* Y3Mg3RhAl2 (space group P-62m, hexagonal): DFT (r2SCAN) bare Drude plasma energy 3.33 eV, minimum unscreened plasma energy over polarizations 3.06 eV, lowest plasmon energy 12.90 eV, −ε′/ε″ (633 nm) 0.33, solar absorptance at zero transmittance 40 %, VLT (10 nm film) 30 %
* MgTaPd2 (space group P4/mmm, tetragonal): DFT (r2SCAN) bare Drude plasma energy 5.82 eV, minimum unscreened plasma energy over polarizations 5.52 eV, lowest plasmon energy 11.40 eV, −ε′/ε″ (633 nm) 0.47, solar absorptance at zero transmittance 35 %, VLT (10 nm film) 29 %
* V2Mo (space group Fmmm, orthorhombic): DFT (r2SCAN) bare Drude plasma energy 7.27 eV, minimum unscreened plasma energy over polarizations 6.90 eV, lowest plasmon energy 10.92 eV, −ε′/ε″ (633 nm) 0.07, solar absorptance at zero transmittance 34 %, VLT (10 nm film) 16 %
* V5MoGe2 (space group P-4m2, tetragonal): DFT (r2SCAN) bare Drude plasma energy 2.86 eV, minimum unscreened plasma energy over polarizations 2.54 eV, lowest plasmon energy 21.72 eV, solar absorptance at zero transmittance 38 %, VLT (10 nm film) 13 %, spectral extent of optical hyperbolicity 0.00 eV
* LuCuAl (space group P-62m, hexagonal): DFT (r2SCAN) bare Drude plasma energy 4.43 eV, minimum unscreened plasma energy over polarizations 4.07 eV, lowest plasmon energy 15.01 eV, −ε′/ε″ (633 nm) 0.14, solar absorptance at zero transmittance 40 %, VLT (10 nm film) 25 %
* CaAlGe (space group P-6m2, hexagonal): DFT (r2SCAN) bare Drude plasma energy 4.42 eV, minimum unscreened plasma energy over polarizations 3.70 eV, lowest plasmon energy 0.96 eV, threshold photon energy ħω_ib for interband absorption 0.95 eV, width Δ(ħω) of the transparency band above the plasmon 0.00 eV, solar absorptance at zero transmittance 55 %
* Sc6PdPt5 (space group Cmmm, orthorhombic): DFT (r2SCAN) bare Drude plasma energy 6.33 eV, minimum unscreened plasma energy over polarizations 6.23 eV, lowest plasmon energy 2.64 eV, width Δ(ħω) of the transparency band above the plasmon 0.00 eV, −ε′/ε″ (633 nm) 0.82, solar absorptance at zero transmittance 35 %
* Hf2Pd5Pt (space group Pbam, orthorhombic): DFT (r2SCAN) bare Drude plasma energy 2.48 eV, lowest plasmon energy 9.77 eV, solar absorptance at zero transmittance 46 %, VLT (10 nm film) 9 %, spectral extent of optical hyperbolicity 0.00 eV, average imaginary part of the interband relative permittivity (800–2500 nm) 6.8
* ordered Mg1.5Zn3.5Ga (space group R-3m, rhombohedral): DFT (r2SCAN) bare Drude plasma energy 6.23 eV, minimum unscreened plasma energy over polarizations 5.88 eV, lowest plasmon energy 12.71 eV, −ε′/ε″ (633 nm) 0.91, solar absorptance at zero transmittance 19 %, VLT (10 nm film) 11 %
* RuRhZnGe (space group F-43m, cubic): DFT (r2SCAN) bare Drude plasma energy 6.19 eV, lowest plasmon energy 19.71 eV, solar absorptance at zero transmittance 44 %, VLT (10 nm film) 25 %, average imaginary part of the interband relative permittivity (800–2500 nm) 12
* Au3Zn4 (space group Immm, orthorhombic): DFT (r2SCAN) bare Drude plasma energy 8.18 eV, minimum unscreened plasma energy over polarizations 7.02 eV, −ε′/ε″ (633 nm) 1.8, solar absorptance at zero transmittance 19 %, VLT (10 nm film) 29 %, spectral extent of optical hyperbolicity 0.00 eV
* Eu3S4 (space group I-43d, cubic): DFT (r2SCAN) bare Drude plasma energy 1.05 eV, lowest plasmon energy 16.48 eV, solar absorptance at zero transmittance 78 %, VLT (10 nm film) 89 %, average imaginary part of the interband relative permittivity (800–2500 nm) 5.8
* TaRu7 (space group P-6m2): DFT (r2SCAN) bare Drude plasma energy 5.80 eV, minimum unscreened plasma energy over polarizations 5.32 eV, lowest plasmon energy 11.14 eV, −ε′/ε″ (633 nm) 0.22, solar absorptance at zero transmittance 29 %, VLT (10 nm film) 9 %
* Sr3Pt2Ge4 (space group C2/m, monoclinic): DFT (r2SCAN) bare Drude plasma energy 3.20 eV, minimum unscreened plasma energy over polarizations 2.07 eV, lowest plasmon energy 12.63 eV, −ε′/ε″ (633 nm) 0.06, solar absorptance at zero transmittance 50 %, VLT (10 nm film) 35 %
* YMg5Ag (space group Cmcm, orthorhombic): DFT (r2SCAN) bare Drude plasma energy 3.81 eV, minimum unscreened plasma energy over polarizations 3.38 eV, lowest plasmon energy 11.00 eV, −ε′/ε″ (633 nm) 0.86, solar absorptance at zero transmittance 26 %, VLT (10 nm film) 24 %
* Ti5SiB2 (space group I4/mcm, tetragonal): DFT (r2SCAN) bare Drude plasma energy 2.40 eV, lowest plasmon energy 18.99 eV, solar absorptance at zero transmittance 47 %, VLT (10 nm film) 25 %, spectral extent of optical hyperbolicity 0.00 eV, average imaginary part of the interband relative permittivity (800–2500 nm) 31